r2SCAN meta-GGA predicts that Sc4Bi3Se (scandium bismuth selenide) [Cmmm] has a longest Sc bond length in the first coordination shell of 3.016 angstrom.